DFT results

Within DFT-PBEsol, CaRuNiGa$_2$ (I-4m2) (remark: doubtful) is found to have an intraband plasma frequency ω$_p$ (E ∥ c) of 1.044 eV and a ρ$_0$ × λ (∥ c) of 138.0 10⁻¹⁶ Ω m².